tetragonal LaVO4, V 2p XPS peak, reference: vanadium, in space group 229 by r2SCAN -> BE relative to the VBM 514.14 eV, core-level shift 2.04 eV, initial-state term of the binding energy shift ΔEB -0.12 eV, core-hole screening contribution to the binding energy shift 2.16 eV
BaTiOF4 in No. 57, Ba 3d5/2 XPS peak by HSE06 -> BE relative to the VBM 772.90 eV
strontium hexaaluminate (SrAl12O19), Al 2p3/2 XPS peak by HSE06 -> BE relative to the VBM 71.51 eV
InGa3Sb4 in No. 215, Ga 2p3/2 XPS peak by HSE06 -> BE relative to the VBM 1113.95 eV
Cu2CdGeSe2S2 in No. 5, Cu 2p XPS peak, reference: copper, in space group 225 by r2SCAN -> BE relative to the VBM 932.29 eV, core-level shift -0.41 eV, initial-state term of the binding energy shift ΔEB -1.34 eV, core-hole screening contribution to the binding energy shift 0.93 eV
InAlP2 in No. 122, P 2p3/2 XPS peak by HSE06 -> BE relative to the VBM 127.48 eV
thortveitite-type In2Ge2O7 in No. 12, O 1s XPS peak by HSE06 -> BE relative to the VBM 526.83 eV
Mg2GeO4 in Pnma, O 1s core level, reference: IrO2, in space group 136 by r2SCAN -> BE relative to the VBM 528.52 eV, core-level shift -1.48 eV, initial-state term of the binding energy shift ΔEB -3.86 eV, core-hole screening contribution to the binding energy shift 2.39 eV
Mg2CdS3 in No. 43, S 2p3/2 XPS peak by HSE06 -> BE relative to the VBM 159.51 eV
FeSi-type RuSi, Si 2p XPS peak, reference: silicon, in space group 227 by r2SCAN -> BE relative to the VBM 99.59 eV, core-level shift 0.80 eV, initial-state term of the binding energy shift ΔEB 0.90 eV, core-hole screening contribution to the binding energy shift -0.10 eV
WMo3S8 in No. 187, Mo 3d5/2 XPS peak by HSE06 -> BE relative to the VBM 227.65 eV
rutile GeO2, Ge 3d XPS peak, reference: germanium, in space group 227 by r2SCAN -> BE relative to the VBM 29.56 eV, core-level shift 0.20 eV, initial-state term of the binding energy shift ΔEB -0.77 eV, core-hole screening contribution to the binding energy shift 0.96 eV